Formula & Space group & Functional & Remark & Result \\
\hline
LaPt$_{2}$GaAl & I$\bar{4}$m2 & r2SCAN meta-GGA & - & unit cell volume 197.5 Å³; number of formula units Z 2 \\
HfZn$_{3}$ & Pm$\bar{3}$m & r2SCAN meta-GGA & - & unit cell volume (4 atoms) 63.88 Å³ \\
ZrGa$_{2}$ & Cmmm & r2SCAN meta-GGA & - & unit cell volume (12 atoms) 212.5 Å³; volume per atom 17.71 Å³ \\
PtSiS$_{3}$ & C2/m & rev-vdW-DF2 & - & unit cell volume (Z = 4) 416.1 Å³ \\
ZrSn$_{2}$O$_{6}$ & P$\bar{3}$1m & r2SCAN meta-GGA & - & unit cell volume 110.1 Å³; number of atoms in the cell 9; volume per atom 12.23 Å³ \\
Th$_{2}$RhSi$_{3}$ & Fmmm & r2SCAN meta-GGA & - & unit cell volume 991.2 Å³; number of formula units Z 8 \\
TiWCoCu & Pm & r2SCAN meta-GGA & - & unit cell volume (8 atoms) 108.5 Å³; volume per atom 13.57 Å³ \\
In$_{2}$Al$_{2}$AsSb$_{3}$ & Fmm2 & BLYP & - & unit cell volume 1068 Å³; number of formula units Z 4 \\
Mg$_{2}$Ni$_{3}$P & P6$_{3}$/mmc & r2SCAN meta-GGA & - & unit cell volume (Z = 2) 151.3 Å³ \\
Heusler LaAu$_{2}$In & - & r2SCAN meta-GGA & - & unit cell volume (16 atoms) 373.4 Å³ \\
Sc$_{2}$Zn$_{2}$Sn & Cmmm & vdW-DF3-opt1 & - & unit cell volume (Z = 2) 185.2 Å³ \\
WAg$_{2}$Ni & P4/mmm & SOGGA & - & unit cell volume 59.12 Å³; number of atoms in the cell 4 \\
rutile HfO2 & P42/mnm & DFT (PBEsol) & - & unit cell volume 74.02 Å³; number of formula units Z 2 \\
BaZn$_{2}$As$_{2}$ & Pnma & PET-OMAD-S+D3(BJ) (machine-learned potential) & - & unit cell volume (20 atoms) 430.8 Å³; volume per atom 21.54 Å³ \\
cubic NaTl2CeF6 & No. 225 & r²SCAN+U & - & unit cell volume 730.4 Å³; number of formula units Z 4 \\
Mg$_{2}$RhSi$_{2}$ & C2/m & r2SCAN meta-GGA & - & unit cell volume 333.6 Å³; number of atoms in the cell 20; volume per atom 16.68 Å³ \\
barium titanate (BaTiO$_{3}$) & R$\bar{3}$ & rigid-ion Morse (force field) & - & unit cell volume (hexagonal axes, Z = 6) 447.2 Å³; volume per atom 14.91 Å³ \\
Rb7CaLu6F27 & R3 & r2SCAN meta-GGA & - & unit cell volume (hexagonal axes) 2114 Å³; number of atoms in the cell 123 \\
NiIrCl$_{6}$ & P$\bar{3}$1c & r²SCAN+U+rVV10 & - & unit cell volume 346.1 Å³; number of formula units Z 2 \\
PtMnSb & I$\bar{4}$m2 & MACE-MPA-0 (machine-learned potential) & not the ground state; doubtful & unit cell volume 122.1 Å³; number of formula units Z 2; volume per atom 20.36 Å³ \\
Ta2V4O13 & C2/m & r2SCAN meta-GGA & - & unit cell volume 476.5 Å³; number of atoms in the cell 38 \\
rosiaite (lead metaantimonate) & - & DFT (PBE) & - & unit cell volume 137.3 Å³; number of atoms in the cell 9 \\
ordered Hf$_{0.5}$Ti$_{0.5}$Si & P2$_{1}$/m & DFT (PBEsol) & - & unit cell volume 125.9 Å³; number of atoms in the cell 8 \\
Ho3CoI3 & P21/m & r2SCAN meta-GGA & - & unit cell volume 433.7 Å³; number of formula units Z 2 \\